Simulation summary

Sc6PSe3S2 [C2/m] | r²SCAN | 46 component of the elastic stiffness tensor in Voigt notation: 22.5 GPa